Calculated properties

| Compound | Symmetry | Method | Remark | Total magnetic moment per formula unit [μB] |
|---|---|---|---|---|
| BiLiO₃ | R3c | r2SCAN meta-GGA | - | 0.00 |
| GdNaSe₂ | R3̄m | r2SCAN meta-GGA | - | 0.00 |
| Mg2Zr3Zn4 | I4/mmm | DFT (PBE) | - | 0.00 |
| PbRuBa₂S₆ | P4/mmm | DFT (PBEsol) | another spin order may be lower | 3.01 |
| CdMg₃Ca₂P₄ | P3̄m1 | r2SCAN meta-GGA | - | 0.00 |
| Be₃MgO₄ | I4̄2m | HSE06 hybrid DFT | - | 0.00 |
| Au₂UB₂C | I4/mmm | PBEsol+SOC | - | 0.00 |
| La3ZrIn12 | P4/mmm | r2SCAN meta-GGA | - | 0.00 |
| V₃SnS₅Te₃ | P3m1 | HSE06+D3(BJ) | another spin order may be lower | 3.09 |
| ReFeF₇ | C2/m | r2SCAN+U+rVV10 | - | 0.00 |
| Mn2FeSi | F-43m | HSEsol | doubtful | 2.0 |
| IrNi4 | I4/m | PBEsol+SOC | - | 1.22 |